## GaPtBa (space group P63/mmc, hexagonal)
vdW-DF2 results
cell volume V (Z = 2): 177.1 Å³

## bixbyite-type Zr2ON2 (space group Ibca, orthorhombic)
r2SCAN+rVV10 results
cell volume V (Z = 16): 1036 Å³

## TaGe2 (space group I4/mcm, tetragonal)
r2SCAN meta-GGA results
cell volume V: 215.7 Å³
number of formula units Z: 4
volume per atom: 17.98 Å³

## KBaP (space group F-43m)
PBEsol+D3(BJ) results
cell volume V (Z = 4): 409.8 Å³

## A15 PtMo3 (space group Pm-3n, cubic)
r2SCAN meta-GGA results
cell volume V (Z = 2): 124.3 Å³
volume per atom: 15.53 Å³

## Ni2FeCs3F9 (space group P63/mmc, hexagonal)
PBE+U results
cell volume V: 488.7 Å³
number of atoms in the cell: 30

## cubic perovskite PbBaO3
SevenNet-l3i5 (machine-learned potential) results
cell volume V (Z = 1): 82.74 Å³

## MoO2Cl2 (space group Cmc21)
r2SCAN meta-GGA results
cell volume V: 436.4 Å³
number of atoms in the cell: 20